Computed values

compound; symmetry; method; cell volume V (40 atoms) [Å³]; volume per atom [Å³]
C₆H₁₂O₂; #2; r²SCAN+rVV10; 324.8; 8.120